bismuth indium oxide (BiInO3) [Pnma] by HSE06 → calculated least direct gap 3.81 eV, calculated band gap with spin-orbit coupling 3.38 eV, calculated least direct gap with spin-orbit coupling 3.50 eV
K2Na6Bi2O4Te3 [P-1] by HSE06 → calculated least direct gap 2.08 eV, calculated band gap with spin-orbit coupling 1.72 eV
trirutile Al2TeO6 by HSE06 → calculated least direct gap 4.23 eV
potassium calcium tantalum arsenide (K2CaTaAs3) [Pnma] by HSE06 → calculated least direct gap 1.44 eV